Simulation summary

With r2SCAN+U, we obtain for W$_{4}$Mn$_{4}$La$_{3}$Sr$_{5}$O$_{24}$ (space group P1) a cell volume (40 atoms) of 523.6 Å³. With rVV10, we obtain for GeIBr$_{2}$ (space group C2/m) a volume of the unit cell (16 atoms) of 592.8 Å³. Calculations on RhBe2 (space group Fd-3m) with DFT-r2SCAN yield a unit cell volume of 229.4 Å³ and a number of atoms in the cell of 24. Calculations on Ga$_{7}$PdFe$_{8}$Te$_{8}$O$_{48}$ (space group C2) with DFT-HSE06 yield a volume of the unit cell of 1524 Å³ and a number of formula units Z of 2. Calculations on Os$_{2}$CaP$_{2}$ (space group I4/mmm) with r2SCAN+rVV10 yield a conventional cell volume (10 atoms) of 160.0 Å³. Calculations on SnZnAsP (space group I2$_{1}$2$_{1}$2$_{1}$) with DFT-r2SCAN yield a unit cell volume of 382.4 Å³ and a number of atoms in the cell of 16. Calculations on MoO$_{3}$ (space group Pnma) with r2SCAN+U yield a volume of the conventional unit cell (32 atoms) of 451.5 Å³. Calculations on Nb$_{5}$Si$_{2}$B (space group Fmmm) with DFT-PBE yield a unit cell volume (64 atoms) of 979.2 Å³. With DFT-PBEsol, we obtain for ScGeNO$_{2}$ (space group Imma) a cell volume (20 atoms) of 200.6 Å³. Calculations on Mo2RhNi (space group P4/mmm) with DFT-PBEsol yield a cell volume V of 54.11 Å³ and a number of atoms in the cell of 4. With OFR2, we obtain for SbBi$_{3}$ (space group Im$\bar{3}$m) a unit cell volume of 258.0 Å³ and a number of formula units Z of 2. With r2SCAN+U, we obtain for TaFeZn$_{2}$O$_{6}$ (space group P2$_{1}$/m) a unit-cell volume of 208.6 Å³, a number of formula units Z of 2 and a volume per atom of 10.43 Å³.